Computed values

* La$_8$Co$_2$Ir [C2/m]: DFT-r2SCAN energy above the convex hull 82 meV per atom, cohesion energy 4.51 eV/atom, electronic density of states at the Fermi level N(E$_F$) 0.94 per eV per atom, unrenormalised electronic heat capacity coefficient 24.3 mJ/(mol K²), mass density 6.81 g/cm³, ΔH$_f$ (incl. SOC) -0.142 eV/atom
* NaMn$_7$O$_{12}$ [Im-3]: r2SCAN+U energy above the convex hull 9 meV per atom, electronic density of states at the Fermi level N(E$_F$) 0.19 per eV per atom, unrenormalised electronic heat capacity coefficient 8.8 mJ/(mol K²), mass density 5.07 g/cm³
* BaAgTeF [P4/nmm]: a learned potential, harmonic, at constant volume, without any electrons' part, on a structure that the potential relaxed and DFT didn't constant-volume heat capacity C$_V$ at 298 K (MLIP, harmonic approximation) 96.0 J/(mol K)
* Ti$_6$Zn$_2$C [Fm-3m]: PBEsol+DMFT electronic specific heat coefficient 46.188 mJ/(mol K²)
* Y5Ru2Au [I4/mcm]: DFT-r2SCAN energy above the convex hull 11 meV per atom, cohesion energy 5.06 eV/atom, electronic density of states at the Fermi level N(E$_F$) 0.79 per eV per atom, unrenormalised electronic heat capacity coefficient 14.80 mJ/(mol K²), mass density 7.22 g/cm³, ΔH$_f$ (incl. SOC) -0.490 eV/atom
* Ba2CrNbO6 [P63/mmc]: r2SCAN+U equilibrium volume at 300 K 13.65 Å³ per atom, density at 300 K 6.27 g/cm³, static bulk modulus B$_0$ 149 GPa, bulk modulus (0 K) 145 GPa, bulk modulus (300 K) 142 GPa, heat capacity C$_p$ at 300 K 203 J/(mol K)
* Ni$_2$PdTe$_2$ [C2/c]: DFT-r2SCAN energy above the convex hull 117 meV per atom, cohesion energy 3.71 eV/atom, electronic density of states at the Fermi level N(E$_F$) 0.63 per eV per atom, unrenormalised electronic heat capacity coefficient 7.50 mJ/(mol K²), mass density 8.89 g/cm³, ΔH$_f$ (incl. SOC) -0.114 eV/atom
* PdCu14Zn [Amm2]: DFT-r2SCAN energy above the convex hull 31 meV per atom, cohesion energy 3.80 eV/atom, electronic density of states at the Fermi level N(E$_F$) 0.26 per eV per atom, unrenormalised electronic heat capacity coefficient 9.9 mJ/(mol K²), mass density 9.33 g/cm³
* NiPt$_3$Cu$_2$ [P4/mmm]: DFT-r2SCAN energy above the convex hull 12 meV per atom, cohesion energy 5.07 eV/atom, electronic density of states at the Fermi level N(E$_F$) 0.68 per eV per atom, unrenormalised electronic heat capacity coefficient 9.60 mJ/(mol K²), mass density 15.96 g/cm³, ΔH$_f$ (incl. SOC) -0.140 eV/atom
* Ge: r2SCAN, harmonic, at constant volume r2SCAN harmonic phonon heat capacity at 298 K 23.0 J/(mol K) [expt.: heat capacity 23.4 J/(mol K) (293 K, listed as c_v)]
* Ho$_3$Fe$_4$Ge$_4$ [Immm]: PBEsol, harmonic PBEsol first phonon gap edge ratio (upper/lower, 1 if gapless) 1, zero-point vibrational energy calculated with PBEsol 30.4 meV per atom, PBEsol vibrational entropy S$_{vib}$ at 298 K 375 J/(mol K)
* Ca$_2$C [P4/mmm]: a learned potential, harmonic, at constant volume, without any electrons' part, on a structure that the potential relaxed and DFT didn't constant-volume heat capacity C$_V$ at 298 K (MLIP, harmonic approximation) 65.1 J/(mol K)
* Co2Ag2Ru [I4mm]: PBEsol+DMFT electronic specific heat coefficient 56.95 mJ/(mol K²)
* Ca3Pd2Au2 [C2/m]: DFT-r2SCAN energy above the convex hull 109 meV per atom, cohesion energy 3.73 eV/atom, electronic density of states at the Fermi level N(E$_F$) 0.39 per eV per atom, unrenormalised electronic heat capacity coefficient 6.44 mJ/(mol K²), mass density 7.76 g/cm³, ΔH$_f$ (incl. SOC) -0.681 eV/atom
* Co$_2$IrSi [F-43m]: DFT-r2SCAN energy above the convex hull 76 meV per atom, cohesion energy 5.60 eV/atom, electronic density of states at the Fermi level N(E$_F$) 0.56 per eV per atom, unrenormalised electronic heat capacity coefficient 5.28 mJ/(mol K²), mass density 11.8 g/cm³, ΔH$_f$ (incl. SOC) -0.281 eV/atom
* ZrNbPd14 [P4/mmm]: DFT-r2SCAN energy above the convex hull 40 meV per atom, cohesion energy 4.71 eV/atom, electronic density of states at the Fermi level N(E$_F$) 0.85 per eV per atom, unrenormalised electronic heat capacity coefficient 32.2 mJ/(mol K²), mass density 11.34 g/cm³